Task: estimate the DFT-r2SCAN result for LiZnPO4 (Pnma).
Answer: volume of the unit cell (28 atoms) 281.4 Å³

Task: estimate the r2SCAN+rVV10 result for C28H24HgN2O2S2 (P-1).
Answer: volume of the unit cell (Z = 1) 605.3 Å³

Task: estimate the MACE-MPA-0 (machine-learned potential) result for KMgHBr2 (Pmmm).
Answer: volume of the unit cell (Z = 1) 119.6 Å³

Task: estimate the vdW-DF-C09 result for Ga₂In₂N₃Sb (R3m, #160).
Answer: conventional cell volume (hexagonal axes) 424.5 Å³ and number of atoms in the cell 24